DFT results

formula  symmetry  case  method  remark  result
HgIn4P4S  R3m  -  r2SCAN+rVV10  -  G-modulus 30 GPa; Young's modulus 78 GPa
HfTiS6  Pm  at 300 kelvin  r2SCAN+rVV10  -  median velocity of phonons carrying heat along the best-conducting direction 2.6 km/s; median phonon lifetime (heat-carrying modes, κ_max direction) 15 ps
melt-quenched amorphous SiBN:H (15 at.% Si, 17 at.% B, 38 at.% N and 30 at.% H, ρ = 2.367 g/cm³)  -  -  r2SCAN+rVV10  a learned potential made the glass  Young's modulus 151 GPa; avg. bond length 1.613 Å; energy of formation -0.716 eV/atom; P 4.7 GPa
Hf5In  Cmmm  -  Eliashberg theory (on r2SCAN's linear response, with PBEsol's spin-orbit correction)  -  γ (r2SCAN, with SOC correction if any) 36.87 mJ/(mol K²); anisotropic Eliashberg Tc with the r2SCAN functional (incl. SOC correction, if any) 8.0 K; electron-phonon coupling constant λ 1.01; isotropic Eliashberg Tc 7.2 K; superconducting gap variation across the Fermi surface (r2SCAN, SOC-corrected where applicable) 57 %; intrinsic London penetration depth 91 nm